Simulation summary

Calculations on a Ge-on-S antisite defect (Ge_S) in beta-GeS2 (P21/c) (site 4e at 0.33 0.03 0.8) with DFT-HSE06 yield an ε(+2/0) − Ev of 1.02 eV, an Ec − ε(+2/0) of 2.45 eV, an ε(0/−1) − Ev of 2.33 eV, an Ec − ε(0/−1) of 1.14 eV, an ε(−1/−2) − Ev of 2.44 eV and an Ec − ε(−1/−2) of 1.03 eV.
With DFT-HSE06, we obtain for Ni on Ta's site in Ta2Pd3Se8 (Pbam) an ε(+1/0) − Ev of 0.26 eV, an Ec − ε(+1/0) of 0.97 eV, an ε(0/−1) − Ev of 0.64 eV, an Ec − ε(0/−1) of 0.59 eV, an ε(−1/−2) − Ev of 1.11 eV and an Ec − ε(−1/−2) of 0.12 eV.
Calculations on interstitial N in amorphous LaAlO3 (mean over sites) with DFT-HSE06 (remark: this method failed its lab check; a learned potential made the glass) yield an ε(−2/−3) − Ev of 2.83 eV, an Ec − ε(−2/−3) of 2.44 eV, an ε(+1/−1) − Ev of 2.45 eV, an Ec − ε(+1/−1) of 2.81 eV, an ε(−1/−3) − Ev of 3.14 eV and an Ec − ε(−1/−3) of 2.13 eV.
Calculations on a Li-for-Be substitution (Li_Be) in Zn3BeSe4 (I-42m) with r²SCAN with HSE06 band edges yield an ε(0/−1) − Ev of 0.19 eV and an Ec − ε(0/−1) of 2.79 eV.
Calculations on the O self-interstitial (O_i) in pre-perovskite PbTiO3 (I4/m) with DFT-HSE06 yield an ε(0/−2) − Ev of 1.91 eV and an Ec − ε(0/−2) of 1.60 eV.
With r²SCAN with HSE06 band edges, we obtain for a Ni-for-Nb substitution (Ni_Nb) in KNb3O8 (Cmcm) (site 8f at 0 0.37 0.06) (remark: further charges may be stable) an ε(0/−1) − Ev of 2.01 eV, an Ec − ε(0/−1) of 2.11 eV, an ε(−1/−2) − Ev of 2.63 eV and an Ec − ε(−1/−2) of 1.49 eV.
With r²SCAN with HSE06 band edges, we obtain for the O self-interstitial (O_i) in Ag3BiO3 (I41) (remark: further charges may be stable) an ε(0/−1) − Ev of 0.92 eV, an Ec − ε(0/−1) of 1.70 eV, an ε(−1/−2) − Ev of 1.23 eV and an Ec − ε(−1/−2) of 1.38 eV.
Calculations on a Si–vacancy defect pair (Si_Zr–V_Zr) in monoclinic ZrO2 with DFT-r2SCAN (remark: the host may rearrange around Si_Zr–v_Zr(0); Si_Zr–v_Zr(-4) may not be converged) yield an ε(0/−4) − Ev of 0.93 eV.